Q: What does r2SCAN meta-GGA give for Mn3Nb6O11 (space group P-3m1) (remark: the magnetic order is undecided)?
A: The largest atomic magnetic moment is 4.14 μ_B, the Js is 0.24 T and the magnetic energy difference ΔE = E_other − EFM (lowest-energy other order) is -46 meV per magnetic atom.

Task: estimate the r2SCAN+rVV10 result for Bi23MoSe30S6 (space group Cm) (remark: the magnetic order is undecided).
Answer: largest atomic magnetic moment 2.02 μ_B, Js 0.02 T and magnetic energy difference ΔE = E_other − EFM (lowest-energy other order) -1 meV per magnetic atom